With r2SCAN meta-GGA, we obtain for tetragonal ZnBaPF(101) surface [#129] (outermost layer Ba, subsurface ZnF, from the bulk band edges) a VBM depth below vacuum of 2.45 eV.
Calculations on orthorhombic VNb3 [#63] (-3% uniaxial strain along [001], other dimensions held) with SevenNet-0 (machine-learned potential) yield a strain energy of 11.39 meV atom⁻¹ and a longitudinal stress in uniaxial tension (+) or compression (−) of -7.200 GPa.